Simulation summary

formula, space group, case, method, remark, result, measured
tetragonal yttrium copper oxide YCu₃O₃, P4/nmm, -, r²SCAN, -, mean atomic volume 12.3 Å^3/atom, -
monoclinic barium lanthanum silver telluride BaLaAgTe₃, P2₁/m, -, r²SCAN+rVV10, -, E_hull 24 meV atom⁻¹; cohesive energy (E_coh) 4.39 eV/atom; calculated density 5.96 g/cc; ΔH_f (incl. SOC) -1.531 eV/atom, -
monoclinic lutetium tantalum oxide LuTa₃O₉, P2₁/m, -, r²SCAN, -, elastic stiffness C11 266 GPa; elastic stiffness C12 55.3 GPa; elastic stiffness C13 124 GPa; elastic stiffness C22 416 GPa; elastic stiffness C23 34.2 GPa; elastic stiffness C33 284 GPa, -
MoTiSiC3, P3m1, -, GGA-PBEsol, -, DOS within ~0.2 eV of E_F 0.435 states/eV per atom, -
tetragonal barium lead copper fluoride BaPbCu₂F₈, I422, -, r²SCAN, -, mean atomic volume 15.5 Å^3/atom, -
GdSc3In2N6, P3m1, -, GGA-PBEsol, -, total magnetic moment per atom 0.58 μB/atom, -
"P6₂22 NbSi₂(101̄1) on Fm3̄m La(100), coincidence cell 3", -, -, r²SCAN+rVV10, -, work of separation 2.67 J/m^2; shortest film–substrate distance 2.84 Å; contact potential difference Φ(film) − Φ(substrate) 1.81 eV, -
GeSeS, Pmm2, holes, r²SCAN + spin-orbit coupling, "The undoped crystal's own electrons and holes change the coefficient by 10 μV/K or more up to 10¹⁸ per cm³ at 300 K, up to 10¹⁹ at 600 K and up to 10²⁰ at 900 K, and the second set's often at heavier doping and lower temperature too. Those values, of which some even have their sign reversed, hang on the gap, and on giving electrons and holes the same relaxation time. r2SCAN usually makes a gap too narrow. HSE06 gives these bands a gap of 0.92 eV", absolute Seebeck coefficient S(T = 300 K) at doping level N = 1e+18 cm⁻³ 580 μV K⁻¹; absolute Seebeck coefficient S(T = 300 K) at doping level N = 1e+19 cm⁻³ 392 μV K⁻¹; absolute Seebeck coefficient S(T = 300 K) at doping level N = 1e+20 cm⁻³ 196 μV K⁻¹; absolute Seebeck coefficient S(T = 300 K) at doping level N = 1e+21 cm⁻³ 40 μV K⁻¹, -
LaNiP, P63/mmc, -, r²SCAN, -, bulk resistivity times mean free path along the axis where the product is largest 41.8 ×10⁻¹⁶ Ω m², -
monoclinic Ni₃Pd₇ intermetallic, C2/m, "(510) surface, outermost layer Ni₃Pd₇, subsurface Ni₃Pd₇", r²SCAN, -, atom-projected moment m of the Pd atoms closest to the surface 0.27 μB; atom-projected moment m of the Ni atoms closest to the surface 1.21 μB, -
Bi2TeSe2, R3m, holes, r²SCAN + spin-orbit coupling, "The undoped crystal's own electrons and holes change the coefficient by 10 μV/K or more up to 10¹⁸ per cm³ at 300 K, up to 10¹⁹ at 600 K and up to 10²⁰ at 900 K, and the second set's often at heavier doping and lower temperature too. Those values, of which some even have their sign reversed, hang on the gap, and on giving electrons and holes the same relaxation time. r2SCAN usually makes a gap too narrow. HSE06 gives these bands a gap of 0.05 eV", absolute Seebeck coefficient S(T = 600 K) at doping level N = 1e+19 cm⁻³ 135 μV K⁻¹; absolute Seebeck coefficient S(T = 600 K) at doping level N = 1e+20 cm⁻³ 213 μV K⁻¹; absolute Seebeck coefficient S(T = 600 K) at doping level N = 1e+21 cm⁻³ 88 μV K⁻¹, -
rhombohedral ruthenium germanide Ru₃Ge₄, R3̄m, -, SevenNet-l3i5 (machine-learned potential), -, mean atomic volume 16.3 Å^3/atom, -
coesite (SiO₂), C2/c, -, GGA-PBEsol, -, E_form -2.86 eV/atom, "formation enthalpy = -907.6 kJ/mol (coesite, 298 K)"
orthorhombic YMg₁₄Al intermetallic, Amm2, -, r²SCAN, -, hyperbolic spectral bandwidth Δ(ħω) 0.00 eV; interband ε_2 averaged over 800–2500 nm 82, -
orthorhombic BaMgIn intermetallic, Imm2, -, r²SCAN, -, electron occupation of the 5p subshell per barium atom 6.0; barycentre of the filled part of the Ba 5p band referenced to the Fermi energy -14.01 eV; electron occupation of the 5s subshell per indium atom 1.6; barycentre of the filled part of the In 5s band referenced to the Fermi energy -5.18 eV; electron occupation of the 5p subshell per indium atom 3.3; barycentre of the filled part of the In 5p band referenced to the Fermi energy -1.29 eV, -
luberoite (Pt₅Se₄), -, -, r²SCAN, -, elastic stiffness C46 0.3 GPa, -
triclinic copper palladium oxide Cu₂PdO₄, P1̄, T = 600 K, r²SCAN, -, lattice contribution to the thermal conductivity along a within one grain of size 100 nm 6.0 W/m-K; intragrain lattice thermal conductivity along b for a grain size of 100 nm 4.4 W/m-K; κ_L along c in a single 100 nm grain 4.8 W/m-K, -
hexagonal Hf₆PdBi₂ intermetallic, P6̄2m, -, r²SCAN, -, imaginary part of the interband dielectric function at 3 eV 14; imaginary part of the interband dielectric function at 5 eV 11, -
monoclinic cesium actinium zirconium selenide Cs₂Ac₂ZrSe₆, C2/m, Cs-site vacancy (V_Cs), r²SCAN+rVV10 with HSE06 band edges, further charges may be stable, trap level E_t − E_v (0/-1) 0.54 eV; trap depth E_c − E_t (0/-1) 2.15 eV, -
Li2ZrCl6, R-3, -, r²SCAN+rVV10, -, ab-plane effective electron mass 3.6 m0; electron effective mass along the c axis 25 m0, -
orthorhombic hafnium titanium carbide HfTi₂C₃, Immm, -, r²SCAN, -, B_0 252 GPa, -
orthorhombic Ca₂PtZn₅ intermetallic, Cmcm, -, r²SCAN, -, Ca 3d contribution to N(E_F) in states per eV per Ca atom 0.51; Pt 5d contribution to N(E_F) in states per eV per Pt atom 0.18; Zn 3d contribution to N(E_F) in states per eV per Zn atom 0.007, -
BaMnO3, P63cm, -, r²SCAN+U, -, spacing between the uppermost valence band and the next one of like spin 0.02 eV, -
hexagonal zirconium chloride ZrCl₃, P6₃/mcm, -, HSE, -, E_form -1.96 eV/atom, ZrCl3 (phase not stated): formation enthalpy = -171 kcal/mol (298 K)